First-principles data

When a bilayer with BN on top of Cu2WS4 is calculated with r2SCAN+rVV10, the binding energy is 13.4 meV/Å², the spacing is 3.31 Å and the interface dipole is -0.112 eV.
We ran r2SCAN+rVV10 on a bilayer with CdCl2 on top of ZrSe3 and found that its binding energy is 11.5 meV/Å², its spacing is 3.47 Å and its interface dipole is -0.0312 eV.
We ran r2SCAN+rVV10 on GaS on WSeTe and found that its binding energy is 14.79 meV/Å², its spacing is 3.743 Å and its interface dipole is 0.004 eV.
We ran r2SCAN+rVV10 on a bilayer with WSe2 on top of HfNI and found that its binding energy is 16.4 meV/Å², its spacing is 3.71 Å and its interface dipole is 0.0640 eV.
We ran r2SCAN+rVV10 on a bilayer with Sb2Te3 on top of MoS2 and found that its binding energy is 16.0 meV/Å², its spacing is 3.50 Å and its interface dipole is -0.124 eV.
When a bilayer with InOBr on top of ZrSeS is calculated with r2SCAN+rVV10, the binding energy is 10.8 meV/Å², the spacing is 3.35 Å and the interface dipole is -0.0471 eV.
When a bilayer with ZrSe2 on top of PtSe2 is calculated with r2SCAN+rVV10, the binding energy is 14.78 meV/Å², the spacing is 3.401 Å and the interface dipole is 0.068 eV.
When a bilayer with MoS2 on top of MoTeS is calculated with r2SCAN+rVV10, the binding energy is 17.7 meV/Å², the spacing is 3.37 Å and the interface dipole is -0.0283 eV.
When a bilayer with Sb2Te3 on top of Bi2Te3 is calculated with r2SCAN+rVV10, the binding energy is 14.8 meV/Å², the spacing is 3.56 Å and the interface dipole is -0.0243 eV.
We ran r2SCAN+rVV10 on a bilayer with PtSTe on top of MoSTe and found that its binding energy is 16.16 meV/Å², its spacing is 3.899 Å and its interface dipole is 0.12 eV.
We ran r2SCAN+rVV10 on a bilayer with GeI2 on top of SnSe2 and found that its binding energy is 11.2 meV/Å², its spacing is 3.62 Å and its interface dipole is -0.0847 eV.
We ran r2SCAN+rVV10 on a bilayer with BN on top of MoSTe and found that its binding energy is 17.2 meV/Å², its spacing is 3.73 Å and its interface dipole is -0.168 eV.